trigonal ordered Zr0.75Ti0.25Sb0.5P0.5 (space group P3m1, trigonal) by DFT (r2SCAN) -> elastic stiffness C11 185 GPa, elastic stiffness C12 74.4 GPa, elastic stiffness C13 90.3 GPa, elastic stiffness C33 205 GPa, elastic stiffness C44 112 GPa, elastic stiffness C14 3.4 GPa
monoclinic TaNb5C6 (space group C2/m, monoclinic) by DFT (r2SCAN) -> reflectivity at 450 nm 32 %, reflectivity at 550 nm 44 %, reflectivity at 633 nm 50 %, reflectivity at 650 nm 52 %
orthorhombic Y6NiRh5 (space group Cmmm, orthorhombic) by DFT (r2SCAN) -> reflectivity at 450 nm 36 %, reflectivity at 550 nm 41 %, reflectivity at 633 nm 55 %, reflectivity at 650 nm 57 %
amorphous ZrO2, Os on Zr's site, mean over sites by hybrid DFT (HSE06) (remark: this method missed its lab check; a learned potential made the glass) -> vertical CTL (+2 → +1) vs. VBM 2.81 eV, E_CBM − ε_vert(+2→+1) 2.40 eV, vertical CTL (+1 → +2) vs. VBM 0.37 eV, E_CBM − ε_vert(+1→+2) 4.84 eV, vertical CTL (+1 → 0) vs. VBM 3.50 eV, E_CBM − ε_vert(+1→0) 1.71 eV
tetragonal ordered TlAl0.5Ga0.5S2 (space group I-42m, tetragonal) by DFT (r2SCAN) -> crystal density 5.252 g/cm³, average nearest-neighbor distance 2.463 Å, lattice constant a 8.139 Å, unit-cell parameter c 6.049 Å, average Tl-site bond length (6 nearest neighbors) 3.078 Å
monoclinic Sr2Ni2As2N (space group C2/m, monoclinic) by DFT (r2SCAN) -> orbital-resolved DOS at EF for Sr 4d (eV⁻¹ per Sr atom) 0.19, orbital-resolved DOS at EF for Ni 3d (eV⁻¹ per Ni atom) 0.83, orbital-resolved DOS at EF for As 4s (eV⁻¹ per As atom) 0.030, orbital-resolved DOS at EF for As 4p (eV⁻¹ per As atom) 0.47, orbital-resolved DOS at EF for N 2p (eV⁻¹ per N atom) 0.69
monoclinic Tl3RuCl7 (space group Cm, monoclinic) by r2SCAN+rVV10 shifted to the HSE06 gap -> computed absorption onset energy minus bandgap 0.08 eV, direct optical absorption onset E_onset at 10 μm⁻¹ 1.58 eV, ideal solar cell efficiency η (thickness L = 0.5 μm, direct absorption) 26.5 %
Ba2VN3 (space group Cmce), V vacancy by r2SCAN with HSE06 band edges (remark: further charges may be stable) -> number of unpaired electrons per defect of charge +3 0.00, number of unpaired electrons per defect of charge +1 0.00, number of unpaired electrons per defect of charge -2 1
perovskite calcium metaplumbate by hybrid DFT (HSE06) -> computed band gap Eg 1.7 eV
YInI6 (space group C2), sheet, 1 layer by rVV10 -> cleavage energy 0.2 J/m²
rhombohedral ordered In0.75Ga0.25P0.75Sb0.25 (space group R3m, rhombohedral), +1.5% strain applied along the [1-100] axis by DFT-PBEsol -> min. optical phonon freq. at Γ (imag. as negative) 37.24 cm⁻¹
tetragonal ordered Mg0.2Cd0.8Te (space group I-4m2, tetragonal), Cd_i by r2SCAN+rVV10 with HSE06 band edges (remark: further charges may be stable) -> no-phonon line energy for hole trapping by the defect in charge state +1 1.44 eV, E_rel (h⁺ capture at q = +1) 0.29 eV, ⟨ħω⟩ (h⁺ capture, initial q = +1) 19 meV, HR factor S, lower limit (h⁺ capture, charge state +1) 15.2, classical barrier for nonradiative hole capture in charge state +1 1.15 eV, luminescence band maximum for radiative capture of a hole by the defect with charge +1 1.15 eV
rhombohedral CrPdFe3Ni (space group R3m, rhombohedral) by DFT (r2SCAN) -> V/N 13 A^3/atom
tetragonal Ta7Ru (space group I4/mmm, tetragonal) by DFT-PBEsol -> ΔHf -0.1 eV per atom
cubic Zr4CN3 (space group Pm-3m, cubic) by DFT (r2SCAN) -> shear modulus 171 GPa, modulus of elasticity 420 GPa, Poisson's ratio ν 0.23, crystal density 7.07 g/cm³, K 256 GPa, Ranganathan–Ostoja-Starzewski anisotropy index 0.15
orthorhombic LaYAl2O6 (space group Imm2, orthorhombic), uniaxial [100] strain of +1.6%, laterally clamped by PET-OMat-S (machine-learned potential) -> ΔE vs. the undeformed cell 2.887 meV atom⁻¹, uniaxial stress σ (positive in tension) 5.270 GPa
orthorhombic indium monosulfide (space group Pnnm, orthorhombic) by hybrid DFT (HSE06) -> computed band gap Eg 2.2 eV [lab value: band gap 1.9 eV (orthorhombic)]
spinel CuGa2O4 (space group Fd-3m) by DFT (r2SCAN) (remark: doubtful: the cell's symmetry or starting geometry may have kept it from a lower structure) -> ΔHf -1.6 eV per atom [lab value: formation enthalpy -1228 kJ/mol (298 K)]
monoclinic Na2PuZr2Se6 (space group C2/m, monoclinic) by r2SCAN+rVV10 -> shortest Zr–Se distance 2.72 Å, shortest Pu–Se distance 2.89 Å, shortest Na–Se distance 2.92 Å
TiSn2 (space group I4/mcm) by DFT (r2SCAN) -> V/N 23 A^3/atom
triclinic C28H26Mn2N4O10 (space group P-1, triclinic) by r2SCAN+rVV10 -> shear modulus 7.2 GPa, modulus of elasticity 19.5 GPa, Poisson's ratio ν 0.35, crystal density 1.74 g/cm³, K 18.3 GPa, Ranganathan–Ostoja-Starzewski anisotropy index 5.5
Zn2FeCr3O8 (space group R-3m) by r2SCAN+U -> total magnetic moment per atom 0.0 Bohr magnetons per atom
hexagonal Mg3AgAl3Ge2 (space group P-62m, hexagonal) by DFT (r2SCAN) -> imaginary part of the dielectric constant due to interband transitions at 3 eV 28, imaginary part of the dielectric constant due to interband transitions at 5 eV 5.4
SbSeBr (space group P3m1), P3m1 order with 25% unlike pairs by r2SCAN+D3(BJ) -> crystal density 5.381 g/cm³, average nearest-neighbor distance 2.875 Å, lattice constant a 3.911 Å, unit-cell parameter c 26.15 Å [lab value: SbSeBr (Pnma): density 5.57 g/cm³ (298 K, X-ray)]
orthorhombic Bi3Sb2Se (space group Immm, orthorhombic) by PET-OMAD-S (machine-learned potential) (remark: without LO-TO splitting) -> ω_max(Γ) 120 cm⁻¹
tetragonal AgCu2NbSe4 (space group P-42m, tetragonal), niobium-site vanadium by r2SCAN+rVV10 with HSE06 band edges -> number of unpaired electrons per defect of charge 0 0.00, number of unpaired electrons per defect of charge -1 1
scheelite-type scandium vanadate (space group I41/a, tetragonal), interstitial vanadium by r2SCAN, against HSE06's band edges -> donor level below the CBM 1.12 eV, min(ET − EV, EC − ET) for the deepest defect level 1.82 eV
orthorhombic Ba6Mg2In (space group Fmmm, orthorhombic) by DFT (r2SCAN) -> crystal density 3.67 g/cm³
Fm-3m LaSb(100) on P-4m2 HgCdTe2(001) [zincblende (100)] by r2SCAN+rVV10 (remark: this method failed a lab check: work of separation) -> work of separation 0.76 J/m²
tetragonal CaRu2GaP (space group I4mm, tetragonal) by DFT (r2SCAN) -> unscreened Drude plasma energy 2.54 eV, minimum unscreened plasma energy over polarizations 1.50 eV, energy of the lowest-lying plasmon 19.14 eV, solar absorptance αs (opaque) 50 %, T_lum (film thickness 10 nm) 29 %, spectral width of the hyperbolic regime 0.00 eV
orthorhombic elemental mercury (space group Cmmm, orthorhombic) by DFT (r2SCAN) -> B0 30 GPa [lab value: Hg (α, rhombohedral, R-3m): bulk modulus 38.2 GPa]
In0.5Ga0.5As0.9375Sb0.0625/Al0.625Ga0.375As0.125Sb0.875 heterojunction, coherently strained to (001)-oriented InP by HSE06 + SOC -> electron barrier from In0.5Ga0.5As0.9375Sb0.0625 into Al0.625Ga0.375As0.125Sb0.875 0.904 eV, hole barrier from In0.5Ga0.5As0.9375Sb0.0625 into Al0.625Ga0.375As0.125Sb0.875 -0.412 eV, computed energy gap of In0.5Ga0.5As0.9375Sb0.0625 0.562 eV, computed energy gap of Al0.625Ga0.375As0.125Sb0.875 1.05 eV